Simulation summary

GeSiCSn (P3m1)
functional: DFT (LDA)
unit-cell volume: 66.36 Å³
number of atoms in the cell: 4

Sc4CO (P2/m)
functional: DFT-PBEsol
unit-cell volume: 96.92 Å³
number of formula units Z: 1
volume per atom: 16.15 Å³

intermetallic MgZnInAl2 (I4mm)
functional: DFT-r2SCAN
unit-cell volume (Z = 2): 200.4 Å³

intermetallic SrPd2Ga2 (I4/mmm)
functional: DFT-PBE
unit-cell volume: 208.0 Å³
number of atoms in the cell: 10

HgSiO3 (R-3c)
functional: MACE-MPA-0 (machine-learned potential)
unit-cell volume (hexagonal axes, Z = 6): 302.6 Å³
volume per atom: 10.09 Å³

Zr4GaC2S (P-6m2)
functional: DFT-r2SCAN
unit-cell volume (8 atoms): 130.2 Å³

HgMg2S2Te (P3m1)
functional: DFT-HSE06
unit-cell volume: 322.1 Å³
number of formula units Z: 2

BaCu4As2 (barium copper arsenide) (Cmmm)
functional: DFT-PBEsol
unit-cell volume (14 atoms): 248.2 Å³

intermetallic Ti2RuRh (Fm-3m)
functional: DFT-PBEsol
unit-cell volume: 228.2 Å³
number of atoms in the cell: 16

InCrFCl2 (P4/mmm)
functional: DFT-PBEsol
unit-cell volume: 99.69 Å³
number of atoms in the cell: 5

Ga2In3P2Sb3 (Cm)
functional: PET-OMat-S (machine-learned potential)
unit-cell volume: 595.0 Å³
number of atoms in the cell: 20

In2PSb (I-42d)
functional: DFT-PBEsol
unit-cell volume: 474.0 Å³
number of formula units Z: 4

BaMgSiO4 (P63)
functional: DFT-r2SCAN
unit-cell volume: 631.7 Å³
number of atoms in the cell: 42

Cs3Nb9Sb7 (cesium niobium antimonide) (P-6m2)
functional: r2SCAN+rVV10
unit-cell volume: 529.3 Å³
number of formula units Z: 1

1T-SnSSe
functional: r2SCAN+rVV10
unit-cell volume (3 atoms): 74.08 Å³
volume per atom: 24.69 Å³

monoclinic Ba2BiTaO6
functional: DFT-HSE06
unit-cell volume: 313.6 Å³
number of atoms in the cell: 20
volume per atom: 15.68 Å³

SrZn2Cl4F2 (C2/m)
functional: DFT-r2SCAN
unit-cell volume: 386.6 Å³
number of atoms in the cell: 18

RbOH·H2O (Cmc21)
functional: rev-vdW-DF2
unit-cell volume (Z = 4): 277.4 Å³
volume per atom: 11.56 Å³

intermetallic InBi (P4/nmm)
functional: DFT-r2SCAN
remark: doubtful: it relaxed to a cell whose proportions differ from the given one's by over 8%
unit-cell volume: 126.7 Å³
number of formula units Z: 2

LaAuOTe (P4/nmm)
functional: DFT-r2SCAN
unit-cell volume (8 atoms): 176.8 Å³

Sr2InSi (strontium indium silicide) (Amm2)
functional: DFT-PBEsol
unit-cell volume (Z = 2): 247.3 Å³

intermetallic ZrAgCu (I4mm)
functional: DFT-PBEsol
unit-cell volume (6 atoms): 99.83 Å³
volume per atom: 16.64 Å³

chalcopyrite CuAlTe2
functional: DFT-r2SCAN
unit-cell volume (Z = 4): 437.8 Å³

intermetallic Ca2Pb (Pnma)
functional: DFT-PBE
unit-cell volume: 397.4 Å³
number of formula units Z: 4
volume per atom: 33.12 Å³